{"compound": "P21 Te2O5(001) on P63mc GaN(10-10)", "method": "r2SCAN+rVV10 with HSE06 band edges", "valence offset (film less substrate) [eV]": -1.35, "conduction offset (film less substrate) [eV]": -1.21}
{"compound": "Y4Si3S12", "space_group": "R3c", "method": "r2SCAN shifted to the HSE06 gap", "refractive index at long wavelengths": 2.48, "electronic permittivity": 6.13, "refractive index at 589 nm": 2.60, "birefringence at long wavelengths": 0.015, "birefringence at 589 nm": 0.014, "Abbe number": 16}
{"compound": "hexagonal close-packed Ni", "method": "rMS-RPBEl", "density of states within about 0.2 eV of the Fermi level [states/eV per atom]": 1.199, "mean Fermi velocity [10⁵ m/s]": 3.337, "spin polarisation near the Fermi level [%]": -73.18, "largest spin moment on one atom [μB]": 0.714, "observed": "Ni (fcc, Fm-3m): ordered moment = 0.6 μB (for Ni, 0 K, neutron diffraction)"}
{"compound": "TaPt6Zn", "space_group": "P4/mmm", "method": "r2SCAN", "electrons per atom (filled shells, Ta 5d)": 3.8, "band centre from the Fermi level (filled shells, Ta 5d) [eV]": -4.13, "electrons per atom (filled shells, Pt 5d)": 9.0, "band centre from the Fermi level (filled shells, Pt 5d) [eV]": -3.70, "electrons per atom (filled shells, Zn 3d)": 10, "band centre from the Fermi level (filled shells, Zn 3d) [eV]": -7.22}
{"compound": "antiperovskite Y3TlC", "method": "r2SCAN+rVV10", "shear modulus [GPa]": 72, "Young's modulus [GPa]": 169}
{"compound": "ZrTiCr2Ge2", "space_group": "P-62m", "system": "double counting: fixed, bands: r2scan, kelvin: 600", "method": "r2SCAN+DMFT at 600 K with a fixed double counting", "magnetic ions' share of the states at the poorer edge of the gap by DMFT, taken as 0 if there is no gap or a wide band sets it [%]": 0.00}
{"compound": "Zr3Cu3O", "space_group": "Fd-3m", "method": "r2SCAN", "reflectance (450 nm) [%]": 46, "reflectance (550 nm) [%]": 54, "reflectance (633 nm) [%]": 59, "reflectance (650 nm) [%]": 58}
{"compound": "LaPdAuGe2(001) surface", "space_group": "P4/nmm", "system": "terminated by Pd over 2 Ge and, on the other side, terminated by La over Ge", "method": "r2SCAN", "mean surface energy [J/m²]": 1.37, "mean tensile surface stress averaged over directions [N/m]": 0.5}